DFT results

monoclinic iron orthoniobate (No. 13) by r²SCAN+U => shear modulus of elasticity 77.6 GPa, Young's modulus (Y) 206 GPa
CHfN2Zr2 (No. 164) by PBEsol (remark: without LO-TO splitting) => top zone-centre optical mode 596 cm^-1
Cu2ScSi2 (No. 139) by LAK => average DOS within approximately ±0.2 eV of the Fermi level 0.199 states/eV per atom
GeInTi2 (No. 194) by MACE-MPA-0 (machine-learned potential) => formation enthalpy -0.20 eV atom⁻¹
CrFO4S (No. 15) by r²SCAN+U => maximum on-site magnetic moment 2.39 μB, spontaneous magnetization 0.00 T, magnetic energy difference ΔE = E_other − E_FM (lowest-energy other order) -3 meV per magnetic atom
AgBa3P3Zn (No. 11) by r²SCAN+rVV10 => theoretical density 5.04 g/cm3, formation energy with respect to competing phases 6 meV atom⁻¹, cohesive energy 3.80 eV atom⁻¹
Na2ZrO3 (C2/m) by r²SCAN+rVV10 => theoretical density 4.18 g/cm3, formation energy with respect to competing phases -173 meV atom⁻¹, cohesive energy 5.65 eV atom⁻¹; vs observed: Na2ZrO3 (C2/c): density 4 g/cm³
GaInS2 (No. 160), ultrathin sheet, thickness of 2 layers by LDA => energy of cleavage 0.19 J m⁻²